Calculated properties

SrNiIn4 (Cmcm)
functional: r2SCAN+rVV10
cell volume: 553.4 Å³
number of formula units Z: 4

Cd3MnS4 (Pmm2)
functional: MACE-MPA-0 (machine-learned potential)
cell volume: 201.3 Å³
number of atoms in the cell: 8
volume per atom: 25.16 Å³